First-principles data

According to r2SCAN+rVV10, Sc2Se3 (R-3m, no. 166) (600 K) has a lattice thermal conductivity (kL) of 2.6 W/(m·K), an isotopically pure lattice thermal conductivity of 2.6 W/(m·K), a lattice thermal conductivity of a polycrystal with 100 nm grains of 2.1 W/(m·K), a lattice thermal diffusivity (D_lat) of 1.5 mm²/s, a CV of 1.69 MJ/(m³ K) and a heat-capacity-weighted mean anharmonic linewidth relative to frequency (%) of 3.4.
At the r2SCAN+rVV10 level, PdBaS2 (Cmcm, no. 63) (300 K) shows a lattice thermal conductivity (kL) of 2.2 W/(m·K), an isotopically pure lattice thermal conductivity of 2.3 W/(m·K), a lattice thermal conductivity of a polycrystal with 100 nm grains of 1.8 W/(m·K), a lattice thermal diffusivity (D_lat) of 1.5 mm²/s, a CV of 1.52 MJ/(m³ K) and a heat-capacity-weighted mean anharmonic linewidth relative to frequency (%) of 2.3.